Computed values

1. CsPr(CO₃)₂ (P1̄): DFT-r2SCAN bulk modulus K 46 GPa
2. CoRhSi (Cmcm): DFT-r2SCAN highest magnetic moment on any atom 1.54 Bohr magnetons, magnetisation μ_0M 0.00 T, spin polarization ratio at the Fermi energy (absolute value) 0.00 %, energy gain of the FM state over the most stable alternative spin configuration -67.9 meV per magnetic atom
3. InSbSe (Cm), sheet, 1-layer slab: r²SCAN+D3(BJ) cleavage energy E_cl 0.25 J/m^2
4. NiTe₄O₁₂ (P1): r²SCAN+U nickel site moment 1.67 Bohr magnetons
5. Fd-3m HfMo2(110) on Fm-3m Cu(110), fit 4: r²SCAN+rVV10 W_sep 3.85 J/m^2, d_min (film–substrate) 2.37 Å, interfacial contact potential -0.715 eV
6. Ba₂NiF₆ (Cmce): r²SCAN+U average partial charge on barium by Bader partitioning 1.73 e, average partial charge on nickel by Bader partitioning 1.48 e, average partial charge on fluorine by Bader partitioning -0.82 e
7. Cs₂Ag₃Cu₃Ge₈Si₆S₂₄ (P2): r²SCAN+rVV10 calculated density 3.82 g/cm^3, energy above the convex hull of competing phases -8 meV atom⁻¹, cohesive energy per atom 4.07 eV/atom
8. Au₂InSn₃ (Ibam): DFT-r2SCAN occupation n_5s per Sn atom 1.7, normalized first moment of the occupied Sn 5s projected density of states about E_F -6.92 eV, occupation n_5p per Sn atom 2.5, normalized first moment of the occupied Sn 5p projected density of states about E_F -3.41 eV
9. Al0.733Ru0.267P (F-43m), random alloy: DFT-r2SCAN atomic volume 19.8 Å^3/atom
10. Na2(IO3)(OH) (Pmn21): DFT-r2SCAN electric field gradient V_zz at Na -0.99 ×10²¹ V/m², asymmetry parameter η of the Na EFG tensor 0.47, magnitude of C_Q(Na) 2.50 MHz, highest pure quadrupole resonance frequency of sodium 1.30 MHz, electric field gradient V_zz at H 4.43 ×10²¹ V/m², asymmetry parameter η of the H EFG tensor 0.04
11. Sn₃Si₆C (Imm2): DFT-PBEsol longest C bond length in the first coordination shell 2.291 Å
12. Ti₂VCN₂ (Cm): DFT-PBEsol orientation-averaged ρλ product 12.67 10⁻¹⁶ Ω m², ν_VRH 0.274, polycrystalline P-wave velocity 9.275 km/s, polycrystalline transverse sound velocity 5.175 km/s, Debye temperature Θ_D from the average sound velocity 812.3 K
13. CaMgPd₂Ga₂ (P3̄m1): DFT-r2SCAN occupation n_4d per Pd atom 9.4, normalized first moment of the occupied Pd 4d projected density of states about E_F -3.37 eV, occupation n_4s per Ga atom 1.4, normalized first moment of the occupied Ga 4s projected density of states about E_F -6.37 eV, occupation n_4p per Ga atom 2.6, normalized first moment of the occupied Ga 4p projected density of states about E_F -2.54 eV
14. La₃BiS₆ (R3̄), at 600 kelvin: r²SCAN+rVV10 lattice thermal conductivity 1.4 W m⁻¹ K⁻¹, lattice thermal conductivity without isotope scattering 1.4 W m⁻¹ K⁻¹, lattice thermal conductivity at a grain size of 100 nm 1.1 W m⁻¹ K⁻¹, lattice contribution to the thermal diffusivity 1.0 mm²/s, volumetric heat capacity at constant volume 1.39 MJ/(m³ K), heat-capacity-weighted anharmonic linewidth (% of frequency) 4.6
15. TiGa₂ (I4₁/amd): DFT-r2SCAN σ_abs/V for a small spherical nanoparticle in water at λ = 400–700 nm 12 μm²/μm³, σ_abs/V for a small spherical nanoparticle in water at λ = 700–1350 nm 4.9 μm²/μm³
16. Mg₃BeO₄ (Pca2₁): DFT-r2SCAN atomic volume 8.9 Å^3/atom